{"compound": "NpHO", "space_group": "No. 166", "system": "recoil-free γ-ray resonance absorption by neptunium-237", "method": "r2SCAN", "Np isomer shift relative to NpAl2 [mm/s]": 19}
{"compound": "ordered LiBr0.2Cl0.8", "space_group": "No. 12", "method": "r2SCAN", "average Bader volume per Li atom [Å³]": 3.7, "average Bader volume per Br atom [Å³]": 34.5, "average Bader volume per Cl atom [Å³]": 30.5}
{"compound": "C15H8OCl4", "space_group": "P1", "method": "r2SCAN+rVV10", "main component V_zz of the EFG tensor at O [×10²¹ V/m²]": -17.1, "asymmetry parameter η of the O EFG tensor": 0.17, "absolute value of eQV_zz/h at the oxygen nucleus [MHz]": 10.6, "position of the highest-frequency peak in the oxygen NQR spectrum [MHz]": 3.16}
{"compound": "Li3FeIrO5", "space_group": "No. 2", "method": "r2SCAN+U", "Fe spin moment magnitude (with SOC) [Bohr magnetons]": 3.90}